| Crystal | Space group | Method | Width of the hyperbolic range of photon energy [eV] | Chroma C* | Lightness L* | Redness a* | Yellowness b* | Least plasma energy over polarisations [eV] |
|---|---|---|---|---|---|---|---|---|
| HfZrN | P3m1 | DFT (r2SCAN) | 0.00 | 4 | 74 | 0.00 | 4 | 3.83 |
| Sc2Pt3Si2 | Pbam | DFT (r2SCAN) | 0.02 | 5.3 | 77 | 0.00 | 5 | 1.23 |
| divanadium hydride | P42/mnm | DFT (r2SCAN) | 0.00 | 3 | 78 | 3 | -1 | 4.88 |
| Ba2InO | Cmcm | r²SCAN+rVV10 | 0.25 | 7 | 75 | -2 | 7 | 0.89 |
| TaW4 | I4/m | DFT (r2SCAN) | 0.00 | 4 | 78.6 | 2 | 3 | 6.69 |
| Pu2ZnGa3 | P63/mmc | DFT (r2SCAN) | 0.00 | 4 | 80 | 0.00 | 4 | 3.54 |